Calculated properties

The (103) surface of Ba2ZnF6 (space group I4/mmm) (ending in half a plane of F over F and F, from the bulk band edges) was studied in r²SCAN, where its VBM depth below vacuum equals 7.27 eV.
Within PET-OMAD-S (machine-learned potential), HfAlC2 (space group P4/mmm) (remark: without LO-TO splitting) is found to have a highest optical phonon frequency at Γ of 687 cm^-1.
Nb₃Fe₃Ni₃InGa₂ (space group Imm2, no. 44) was studied in LDA (remark: doubtful: it includes the strain energy of another functional's geometry), where its E_mix (ref. NbFeNiGa and NbFeNiIn, both F4̄3m) equals 5.350 meV per atom.
Within r2SCAN+D3(BJ), Rb₂SrSnS₄ (space group I4̄2m, no. 121) is found to have a lowest zone-center optical phonon frequency (negative if imaginary) of 62.20 cm^-1, a ⟨ε_∞⟩ of 4.116, a direction-averaged n(0) of 2.029 and a birefringence n_∥ − n_⊥ relative to the optic axis of 0.076.
Within r2SCAN+U, La₄MgMo₂O₁₂ (space group P1̄, no. 2) is found to have a Néel temperature of 6.9 K, a magnetic transition temperature (MFA) of 12 K, a Curie–Weiss temperature of -5.8 K, a magnon energy bandwidth of 7.7 meV, a maximum magnon velocity of 1.6 km/s and a smallest spin wave velocity of 0.69 km/s.
a Cd₂SeTe(010) slab (space group Cm, no. 8) (t_film = 6.7 Å) was studied in HSE, where its calculated minimum direct energy gap equals 2.436 eV.
Ti₃NiAl₂O (space group Fd3̄m, no. 227) was studied in r²SCAN, where its energy below which phonons contribute half of the electrical resistivity at 77 K equals 23 meV.
Within r2SCAN+rVV10, Rb₄U₃PuSe₈ (space group R3̄m, no. 166) is found to have an electronic density of states N(E_F) with SO coupling of 0.36 per eV per atom.
Gd2Re3Si5 (space group P4/mnc) was studied in r²SCAN, where its Gd 5d PDOS per atom integrated over occupied states equals 2.3, its centre of gravity of the occupied Gd 5d states with respect to the Fermi energy equals -3.05 eV, its Gd 4f PDOS per atom integrated over occupied states equals 7.1, its centre of gravity of the occupied Gd 4f states with respect to the Fermi energy equals -4.99 eV, its Re 5d PDOS per atom integrated over occupied states equals 6.2 and its centre of gravity of the occupied Re 5d states with respect to the Fermi energy equals -2.79 eV.
P-type carriers in SrAl₂H₂ (space group P3̄m1, no. 164) was studied in HSE06 + spin-orbit coupling, where its maximum S²σ/τ at 300 K equals 2.1 ×10¹⁰ W/(m K² s), its maximum S²σ/τ at 600 K equals 7.6 ×10¹⁰ W/(m K² s) and its maximum S²σ/τ at 900 K equals 17 ×10¹⁰ W/(m K² s).
Li₂BaP₂O₇ (space group C2/c, no. 15) was studied in r2SCAN shifted to the HSE06 gap, where its energy at which direct absorption first reaches 1 per micrometre equals 8.14 eV, its calculated absorption onset energy minus bandgap equals 0.71 eV, its energy at which direct absorption first reaches 10 per micrometre equals 8.89 eV, its direct optical absorption coefficient α at λ = 589 nm equals 0.00 per μm and its ideal solar cell efficiency for a 0.5 μm thick absorber with direct absorption only equals 0.0 %.
Within HSE, the N-Se pair (N_As–Se_As) in zinc-blende GaAs (remark: the host may rearrange around N_As–Se_As(-1)) is found to have a binding energy of the complex (energy released on pairing) for Fermi level at the conduction band minimum of 0.06 eV.